First-principles data

formula  space group  method  result
Sr2ScAlO5  Ima2, orthorhombic  r2SCAN  rms vibrational amplitude of strontium along a single axis at T = 298 K 0.086 angstrom; rms vibrational amplitude of scandium along a single axis at T = 298 K 0.069 angstrom; rms vibrational amplitude of aluminum along a single axis at T = 298 K 0.065 angstrom; rms vibrational amplitude of oxygen along a single axis at T = 298 K 0.091 angstrom
Cu2InGaTe4  I-4, tetragonal  r2SCAN+rVV10  rms vibrational amplitude of copper along a single axis at T = 298 K 0.130 angstrom; rms vibrational amplitude of indium along a single axis at T = 298 K 0.116 angstrom; rms vibrational amplitude of gallium along a single axis at T = 298 K 0.112 angstrom; rms vibrational amplitude of tellurium along a single axis at T = 298 K 0.106 angstrom
InAlP2  I-42d, tetragonal  r2SCAN  rms vibrational amplitude of indium along a single axis at T = 298 K 0.093 angstrom; rms vibrational amplitude of aluminum along a single axis at T = 298 K 0.087 angstrom; rms vibrational amplitude of phosphorus along a single axis at T = 298 K 0.085 angstrom
MgZn3S4  P-43m, cubic  r2SCAN  rms vibrational amplitude of magnesium along a single axis at T = 298 K 0.105 angstrom; rms vibrational amplitude of zinc along a single axis at T = 298 K 0.105 angstrom; rms vibrational amplitude of sulfur along a single axis at T = 298 K 0.094 angstrom
tin niobate  R3m, rhombohedral  r2SCAN  rms vibrational amplitude of tin along a single axis at T = 298 K 0.127 angstrom; rms vibrational amplitude of niobium along a single axis at T = 298 K 0.072 angstrom; rms vibrational amplitude of oxygen along a single axis at T = 298 K 0.095 angstrom
CrThS3  Pnma  r2SCAN  rms vibrational amplitude of chromium along a single axis at T = 298 K 0.109 angstrom; rms vibrational amplitude of thorium along a single axis at T = 298 K 0.084 angstrom; rms vibrational amplitude of sulfur along a single axis at T = 298 K 0.090 angstrom
La4CuO7  C2/m, monoclinic  r2SCAN  rms vibrational amplitude of lanthanum along a single axis at T = 298 K 0.071 angstrom; rms vibrational amplitude of copper along a single axis at T = 298 K 0.073 angstrom; rms vibrational amplitude of oxygen along a single axis at T = 298 K 0.092 angstrom
Mg2NbN3  C2/c, monoclinic  r2SCAN  rms vibrational amplitude of magnesium along a single axis at T = 298 K 0.072 angstrom; rms vibrational amplitude of niobium along a single axis at T = 298 K 0.058 angstrom; rms vibrational amplitude of nitrogen along a single axis at T = 298 K 0.068 angstrom